First-principles data

We ran DFT-r2SCAN on a neutral molybdenum-site vacancy (site 2 of 4) in Mo7W5 [P2/m, #10] (supercell size: 24 atoms) and found that its mean outward shift of the defect site's first shell of neighbours is -0.018 Å and its largest shift of a host atom is 0.039 Å.
When ordered AlP0.8Sb0.2 [Imm2, #44] (in the unit cell of Ga5P4Sb) is calculated with PET-OMAD-S (machine-learned potential), the lowest optical phonon at the zone centre (negative if imaginary) is 67.70 cm⁻¹.
When Ba2Mg3Cd [P63/mmc] is calculated with DFT-r2SCAN, the mean Bader charge (Ba) is 0.95 e, the mean Bader charge (Mg) is 0.18 e and the mean Bader charge (Cd) is -2.43 e.
When p-type carriers in ordered Ga0.5Al0.5As0.5P0.5 [R3m, #160] is calculated with HSE06 + SOC, the highest power factor over relaxation time (300 K) is 11 ×10¹⁰ W/(m K² s), the highest power factor over relaxation time (600 K) is 37 ×10¹⁰ W/(m K² s) and the highest power factor over relaxation time (900 K) is 70 ×10¹⁰ W/(m K² s).